DFT results

rock-salt TaC [Fm-3m]
functional: r2SCAN
ω_log (r2SCAN): 19.7 meV
clean-limit London penetration depth (r2SCAN): 33 nm
coherence length ξ of the defect-free superconductor calculated with the r2SCAN functional: 58 nm
relative width of the superconducting gap distribution on the Fermi surface (r2SCAN functional): 26 %
λ⟨ω²⟩ (r2SCAN): 1237 meV²